First-principles data

Task: estimate the r2SCAN+U result for MnSbO4 (Cm).
Answer: total magnetic moment per atom 0.7 μB/atom

Task: estimate the DFT-r2SCAN result for ZrFe4Si2 (Pnnm).
Answer: average QTAIM charge of Zr 1.64 e, average QTAIM charge of Fe -0.06 e and average QTAIM charge of Si -0.69 e

Task: estimate the r2SCAN+rVV10 result for Na3ReBr8 (C222).
Answer: total magnetic moment per atom 0.2 μB/atom

Q: What does DFT-HSE06 give for a Ti atom occupying a Hf lattice site in intermetallic HfCr2Al5 (C2/m) (sublattice concentration 1/4)?
A: The density of states N(E) averaged over approximately EF ± 0.4 eV is 0.248 states/eV per atom, the spin polarization around the Fermi energy is -7.51 %, the cell spin magnetic moment is 29.12 μB and the largest atomic spin magnetic moment is 3.654 μB.